Simulation summary

LiYCu₂Ga₂ in Cmmm, No. 65 was studied in DFT-r2SCAN, where its volume of the unit cell equals 190.2 Å³ and its number of formula units Z equals 2.
CsSrCl3 in Cmcm was studied in r²SCAN+rVV10, where its unit-cell volume equals 664.0 Å³, its number of formula units Z equals 4 and its volume per atom equals 33.20 Å³.
NaCa₂Sb in R3̄m, No. 166 was studied in DFT-HSE06, where its unit cell volume (hexagonal axes) equals 484.3 Å³ and its number of atoms in the cell equals 12.
Within DFT-PBEsol, Ta₅W₂ in R3̄m, No. 166 is found to have a unit-cell volume (hexagonal axes) of 356.9 Å³ and a number of formula units Z of 3.
Within SCAN, cubic perovskite magnesium titanate is found to have a cell volume V (Z = 1) of 55.30 Å³.
CaGaO(BO3) in Ccc2 was studied in DFT-HSE06, where its volume of the unit cell equals 757.1 Å³ and its number of formula units Z equals 8.
Within r²SCAN+rVV10, V₂MoRu in Fm3̄m, No. 225 is found to have a cell volume V (16 atoms) of 218.4 Å³ and a volume per atom of 13.65 Å³.
Within DFT-r2SCAN, Hg₂Cd₆S₇Se in P3m1, No. 156 is found to have a unit cell volume of 417.0 Å³, a number of atoms in the cell of 16 and a volume per atom of 26.06 Å³.